Simulation summary

Li2Ni12P7 (space group #174)
functional: r²SCAN
colour parameter L*: 78
a*: -3
yellowness (b*): 8
chroma (C*ab): 8

Pd2AgSe (space group #63)
functional: r²SCAN
colour parameter L*: 77
a*: 0.00
yellowness (b*): 0.00
chroma (C*ab): 0.00

Li2PtAu5 (space group I4/mmm)
functional: r²SCAN
colour parameter L*: 83
a*: 0.00
yellowness (b*): 9
chroma (C*ab): 9

MgIrCuZn (space group #216)
functional: r²SCAN
colour parameter L*: 84
a*: 0.00
yellowness (b*): 9
chroma (C*ab): 9

La2MgSn8 (space group #123)
functional: r²SCAN
colour parameter L*: 88
a*: 1
yellowness (b*): 4
chroma (C*ab): 4

Rb5CeO4 (space group #65)
functional: r²SCAN+rVV10
colour parameter L*: 28
a*: -1
yellowness (b*): -14
chroma (C*ab): 14

Bi2SbSe3 (space group #164)
functional: r²SCAN+rVV10
colour parameter L*: 78
a*: -2
yellowness (b*): -7
chroma (C*ab): 8

Hf2ZrZn6 (space group #191)
functional: r²SCAN
colour parameter L*: 74
a*: 1
yellowness (b*): 4
chroma (C*ab): 5

LaAc2ThBi4 (space group #10)
functional: r²SCAN+rVV10
colour parameter L*: 68
a*: 1
yellowness (b*): -3
chroma (C*ab): 3

LaGeBi (space group Cmcm)
functional: r²SCAN+rVV10
colour parameter L*: 75
a*: 4
yellowness (b*): -1
chroma (C*ab): 4

Ca6Si2Sb (space group Immm)
functional: r²SCAN
colour parameter L*: 68
a*: 4
yellowness (b*): -10
chroma (C*ab): 11

Hf2ZrRh4Si4 (space group #71)
functional: r²SCAN
colour parameter L*: 76
a*: 0.00
yellowness (b*): 0.00
chroma (C*ab): 0.00